Computed values

Q: What does PBEsol give for ordered InSb₀.₅As₀.₅ [P6̄m2, #187]?
A: The unit cell volume (12 atoms) is 303.7 Å³.